First-principles data

1. Ag2MgSiS4 (space group I-4, no. 82): HSE06 cell volume per atom 21.8 A^3/atom
2. GeSiC2 (space group P-6m2, no. 187), uniaxial [1-100] strain of +0.5%: PET-OMAD-S+D3(BJ) (machine-learned potential) cell volume per atom 14.1 A^3/atom
3. InAl3AsSb3 (space group Amm2, no. 38): r2SCAN calculated energy gap 0.72 eV
4. NbSi3 deposited on ZrO2: r2SCAN with HSE06 band edges (remark: a learned potential made the glass; doubtful) φBp 4.00 eV